At the HSE06 level, V4SiTe4 (No. 55) shows a calculated minimum direct band gap of 0.38 eV.

According to HSE06, Ta2FeNiSn2 (I-42d) has a calculated minimum direct band gap of 1.36 eV, a calculated electronic band gap E_g with SOC included of 0.73 eV and a calculated E_g^dir (with SOC) of 1.33 eV.